Computed values

PBEsol+SOC gives hexagonal TiAg3 (space group P63/mmc) (remark: other calculations of this phase find no net moment) a magnetic moment of 1.11 μB per formula unit. DFT (r2SCAN) gives tetragonal BaCrO4 (space group I41/a) a total magnetic moment of 0.00 μB/formula unit. PBEsol+SOC predicts that PtNi3 (space group R-3m) has a magnetic moment of 2.22 μB/formula unit. r2SCAN+U+rVV10 predicts that orthorhombic Ag2MnTeO6 (space group Imma) has a magnetic moment of 3.0 μB per formula unit. PBEsol+SOC gives hexagonal PrAuSn (space group P63mc) (remark: other calculations of this phase find no net moment) a net magnetisation per formula unit of 2.08 Bohr magnetons. v2-sregTM predicts that tetragonal Nb4CrN5 (space group I4/m) (remark: another spin order may be lower) has a magnetic moment of 2.64 μB per formula unit. DFT (r2SCAN) predicts that hexagonal CrNi3 (space group P-6m2) (remark: another spin order may be lower) has a magnetic moment of 1.81 μB per formula unit. PBE+U gives orthorhombic CsNa2FeO3 (space group Pmmn) a magnetic moment of 0.00 μB per formula unit.